{"formula": "ZrB2P2", "sg": "P-6m2", "xc": "r²SCAN", "unit cell volume [Å³]": 66.25, "number of formula units Z": 1}
{"formula": "tetragonal In5AsSb4", "sg": "I-4, #82", "xc": "r²SCAN", "unit cell volume [Å³]": 675.5, "number of formula units Z": 2, "volume per atom [Å³]": 33.78}
{"formula": "BiSbIBr", "sg": "C2/m", "xc": "r2SCAN+D4", "unit cell volume (Z = 4) [Å³]": 599.0, "volume per atom [Å³]": 37.44}
{"formula": "trigonal SrMg2H6", "sg": "P-31m, #162", "xc": "GGA-PBEsol", "unit cell volume [Å³]": 115.1, "number of atoms in the cell": 9, "volume per atom [Å³]": 12.79}
{"formula": "tetragonal W3Rh2Pt", "sg": "P4/mmm, #123", "xc": "r2SCAN+SOC", "unit cell volume [Å³]": 89.01, "number of formula units Z": 1}
{"formula": "Li4GeO4", "sg": "P-421c", "xc": "r²SCAN", "unit cell volume (18 atoms) [Å³]": 165.6, "volume per atom [Å³]": 9.200}
{"formula": "monoclinic strontium orthogermanate (Sr2GeO4)", "sg": "P2_1/c, #14", "xc": "r²SCAN", "unit cell volume (28 atoms) [Å³]": 417.3}
{"formula": "tetragonal Cs2WOCl5", "sg": "I4mm, #107", "xc": "HSE06", "unit cell volume (Z = 2) [Å³]": 563.9, "volume per atom [Å³]": 31.33}
{"formula": "Al2B4N3P3", "sg": "C222", "xc": "r²SCAN", "unit cell volume [Å³]": 245.4, "number of formula units Z": 2}
{"formula": "Ta4W2Mo3", "sg": "P-3m1", "xc": "SevenNet-l3i5 (machine-learned potential)", "unit cell volume [Å³]": 151.1, "number of formula units Z": 1}
{"formula": "monoclinic lutetium(III) oxide", "xc": "r²SCAN", "unit cell volume [Å³]": 385.5, "number of formula units Z": 6}
{"formula": "cubic FeSeS", "sg": "P2_13, #198", "xc": "r²SCAN", "unit cell volume (Z = 4) [Å³]": 174.6}
{"formula": "double perovskite Ba2InSbO6", "xc": "r2SCAN+rVV10", "unit cell volume [Å³]": 564.4, "number of formula units Z": 4, "volume per atom [Å³]": 14.11}
{"formula": "cubic Hf5SiN8", "sg": "F-43m, #216", "xc": "r²SCAN", "unit cell volume (56 atoms) [Å³]": 687.4}
{"formula": "half-Heusler HfRhAs", "sg": "F-43m", "xc": "GGA-PBEsol", "unit cell volume [Å³]": 217.4, "number of atoms in the cell": 12}
{"formula": "hexagonal AcAu2", "sg": "P6/mmm, #191", "xc": "r²SCAN", "unit cell volume (Z = 1) [Å³]": 79.05}
{"formula": "AlB2-type tungsten diboride", "xc": "BLYP", "unit cell volume [Å³]": 27.68, "number of formula units Z": 1}
{"formula": "AlB2-type scandium diboride", "xc": "LDA", "unit cell volume [Å³]": 28.88, "number of formula units Z": 1, "volume per atom [Å³]": 9.627}
{"formula": "monoclinic InGaAl2N4", "sg": "Cm, #8", "xc": "SevenNet-l3i5 (machine-learned potential)", "unit cell volume [Å³]": 194.3, "number of formula units Z": 2}
{"formula": "orthorhombic BaPdSe", "sg": "Cmcm, #63", "xc": "r2SCANh", "unit cell volume (12 atoms) [Å³]": 334.0}
{"formula": "orthorhombic magnesium chromate(VI) (MgCrO4)", "sg": "Cmcm, #63", "xc": "r²SCAN", "unit cell volume (Z = 4) [Å³]": 289.5}
{"formula": "monoclinic VNb2TaO8", "sg": "Pm, #6", "xc": "MACE-MPA-0 (machine-learned potential)", "unit cell volume (12 atoms) [Å³]": 145.5}
{"formula": "monoclinic HgGaTeSeBr", "sg": "Cm, #8", "xc": "r2SCAN+rVV10", "unit cell volume (Z = 2) [Å³]": 305.1}
{"formula": "ScMnSi", "sg": "Pnma", "xc": "GGA-PBEsol", "unit cell volume (12 atoms) [Å³]": 180.2}